[DFT (r2SCAN)] Au3Cu4Pd (Pmma): bare conduction-electron plasma energy E_p = 6.97 eV, lowest principal unscreened plasma frequency = 6.27 eV, LSPR quality factor −ε′/ε″ (λ = 633 nm) = 0.84, solar energy absorption of an opaque layer = 27 %, T_vis of a 10 nm film = 33 %, spectral width of the indefinite-permittivity range = 0.00 eV
[DFT (r2SCAN)] Sc6RhIn5 (Cmmm): bare conduction-electron plasma energy E_p = 2.17 eV, lowest principal unscreened plasma frequency = 1.94 eV, position of the lowest plasmon resonance = 12.71 eV, solar energy absorption of an opaque layer = 45 %, T_vis of a 10 nm film = 27 %, spectral width of the indefinite-permittivity range = 0.00 eV
[DFT (r2SCAN)] BiInAg14 (P4/mmm): bare conduction-electron plasma energy E_p = 6.20 eV, lowest principal unscreened plasma frequency = 5.84 eV, LSPR quality factor −ε′/ε″ (λ = 633 nm) = 1.8, solar energy absorption of an opaque layer = 19 %, T_vis of a 10 nm film = 36 %, spectral width of the indefinite-permittivity range = 0.00 eV
[DFT (r2SCAN)] SnMgEr (I4/mmm): bare conduction-electron plasma energy E_p = 3.22 eV, lowest principal unscreened plasma frequency = 2.21 eV, position of the lowest plasmon resonance = 13.79 eV, solar energy absorption of an opaque layer = 50 %, T_vis of a 10 nm film = 27 %, spectral width of the indefinite-permittivity range = 0.00 eV
[DFT (r2SCAN)] Mg2Pt5Si (Pbam): bare conduction-electron plasma energy E_p = 2.98 eV, lowest principal unscreened plasma frequency = 2.65 eV, position of the lowest plasmon resonance = 19.56 eV, LSPR quality factor −ε′/ε″ (λ = 633 nm) = 0.33, solar energy absorption of an opaque layer = 37 %, T_vis of a 10 nm film = 17 %
[DFT (r2SCAN)] Ga4Pd3La2Si (P-4m2): bare conduction-electron plasma energy E_p = 4.15 eV, lowest principal unscreened plasma frequency = 2.50 eV, position of the lowest plasmon resonance = 13.01 eV, LSPR quality factor −ε′/ε″ (λ = 633 nm) = 0.33, solar energy absorption of an opaque layer = 39 %, T_vis of a 10 nm film = 28 %
[r2SCAN+rVV10] AgSb4Se7 (P-3m1): bare conduction-electron plasma energy E_p = 1.79 eV, lowest principal unscreened plasma frequency = 0.78 eV, position of the lowest plasmon resonance = 16.91 eV, solar energy absorption of an opaque layer = 51 %, T_vis of a 10 nm film = 15 %, spectral width of the indefinite-permittivity range = 0.00 eV
[DFT (r2SCAN)] Pd7In5 (C2/m): bare conduction-electron plasma energy E_p = 6.00 eV, lowest principal unscreened plasma frequency = 5.12 eV, position of the lowest plasmon resonance = 11.00 eV, LSPR quality factor −ε′/ε″ (λ = 633 nm) = 0.80, solar energy absorption of an opaque layer = 32 %, T_vis of a 10 nm film = 39 %
[DFT (r2SCAN)] TiSiS (P4/nmm): bare conduction-electron plasma energy E_p = 2.30 eV, lowest principal unscreened plasma frequency = 0.98 eV, position of the lowest plasmon resonance = 20.74 eV, solar energy absorption of an opaque layer = 52 %, T_vis of a 10 nm film = 23 %, spectral width of the indefinite-permittivity range = 0.22 eV
[DFT (r2SCAN)] Al3Zn2Sr3 (Cmcm): bare conduction-electron plasma energy E_p = 2.97 eV, lowest principal unscreened plasma frequency = 1.97 eV, position of the lowest plasmon resonance = 10.87 eV, LSPR quality factor −ε′/ε″ (λ = 633 nm) = 0.04, solar energy absorption of an opaque layer = 45 %, T_vis of a 10 nm film = 28 %
[DFT (r2SCAN)] Zn3AgSc4 (P4/mmm): bare conduction-electron plasma energy E_p = 4.20 eV, lowest principal unscreened plasma frequency = 3.93 eV, position of the lowest plasmon resonance = 12.74 eV, LSPR quality factor −ε′/ε″ (λ = 633 nm) = 0.06, solar energy absorption of an opaque layer = 47 %, T_vis of a 10 nm film = 34 %
[DFT (r2SCAN)] ScZr3Pt2 (Pmc21): bare conduction-electron plasma energy E_p = 2.65 eV, lowest principal unscreened plasma frequency = 2.06 eV, position of the lowest plasmon resonance = 14.14 eV, solar energy absorption of an opaque layer = 47 %, T_vis of a 10 nm film = 27 %, spectral width of the indefinite-permittivity range = 0.00 eV